First-principles data

AgScTe2 (space group P3m1), temperature: 900, bands: hse06, carriers: electrons, doping: 19
functional: r2SCAN's bands fitted to HSE06's (with spin-orbit coupling)
band gap used in the calculation (HSE06 with spin-orbit coupling): 0.99 eV

Sc4C3 (space group I-43d)
functional: r2SCAN's bands fitted to HSE06's (with spin-orbit coupling)
band gap used in the calculation (HSE06 with spin-orbit coupling): 1.01 eV

La3CuO6 (space group P2/m)
functional: r2SCAN's bands fitted to HSE06's (with spin-orbit coupling)
band gap used in the calculation (HSE06 with spin-orbit coupling): 2.28 eV

LaInO3 (space group P6_3cm)
functional: r2SCAN's bands fitted to HSE06's (with spin-orbit coupling)
band gap used in the calculation (HSE06 with spin-orbit coupling): 3.62 eV

KP (space group P2_12_12_1)
functional: r2SCAN's bands fitted to HSE06's (with spin-orbit coupling)
band gap used in the calculation (HSE06 with spin-orbit coupling): 1.77 eV

CsGaS2-mC16
functional: r2SCAN's bands fitted to HSE06's (with spin-orbit coupling)
band gap used in the calculation (HSE06 with spin-orbit coupling): 4.42 eV